r2SCAN predicts that N$_{4}$NaTaZr$_{2}$ (R$\bar{3}$m, No. 166) has a conventional cell volume (hexagonal axes, Z = 3) of 293.5 Å³.

PET-OMat-S (machine-learned potential) predicts that Ti2NiPtAl10 (I4/mmm) has a conventional cell volume of 450.4 Å³ and a number of formula units Z of 2.

AM05 predicts that AgAl$_{5}$Ti$_{4}$ (P4/mmm, No. 123) has a conventional cell volume (10 atoms) of 158.0 Å³ and a volume per atom of 15.80 Å³.

HSE06 predicts that InRh$_{3}$Zn$_{2}$ (P4/mmm, No. 123) has a conventional cell volume of 86.16 Å³ and a number of formula units Z of 1.

PET-OMat-S (machine-learned potential) predicts that AgHg2InSe3S (Cm) has a conventional cell volume of 463.5 Å³ and a number of formula units Z of 2.

r2SCAN predicts that As$_{8}$NiPt$_{3}$ (R$\bar{3}$, No. 148) has a conventional cell volume (hexagonal axes) of 632.6 Å³ and a number of atoms in the cell of 36.

SevenNet-0 (machine-learned potential) predicts that Al3Ga2P2As3 (Cm) has a conventional cell volume of 448.5 Å³, a number of formula units Z of 2 and a volume per atom of 22.42 Å³.

r2SCAN+U predicts that Cu2MoO5 (P-1) has a conventional cell volume of 391.4 Å³ and a number of atoms in the cell of 32.

r2SCAN predicts that AuCu3-type Ga$_{3}$Lu has a conventional cell volume of 72.07 Å³ and a number of formula units Z of 1.

TPSS predicts that NaCl-type sodium iodide has a conventional cell volume of 275.0 Å³ and a number of formula units Z of 4.

r2SCAN predicts that Li$_{4}$N$_{6}$SiSnSr$_{3}$ (Cm, No. 8) has a conventional cell volume of 400.9 Å³ and a number of formula units Z of 2.

MACE-MPA-0 (machine-learned potential) predicts that Heusler Au$_{2}$InY has a conventional cell volume (Z = 4) of 346.1 Å³.